{"formula": "Rb3TbHo2O6", "sg": "C2/m", "xc": "r2SCAN shifted to the HSE06 gap", "refractive index along c* at a wavelength of 589 nm": 1.81, "real part of the refractive index for E ∥ a at 589 nm": 1.88, "refractive index at 589 nm for light polarized along b": 1.88}
{"formula": "MoNb3(110) surface", "sg": "Fm-3m, cubic", "xc": "the study of adsorption in HSE06+D4 (starting from r2SCAN's structures)", "E_ads(O) from HSE06+D4 [eV]": -2.35}
{"formula": "BK2Se3Tl", "sg": "P2_1/m, monoclinic", "xc": "r2SCAN+rVV10", "V_zz at the K nucleus [×10²¹ V/m²]": -1.07, "electric field gradient asymmetry η at the potassium nucleus": 0.82, "magnitude of e²qQ/h at the K site [MHz]": 1.55, "highest K NQR frequency [MHz]": 0.860, "V_zz at the Tl nucleus [×10²¹ V/m²]": -17.1, "electric field gradient asymmetry η at the thallium nucleus": 0.74}
{"formula": "SrMoF6", "sg": "Fm-3m", "case": "(001) surface, 13.0 Å film", "xc": "r2SCAN meta-GGA", "magnetic moment per atom [μ_B/atom]": 0.25}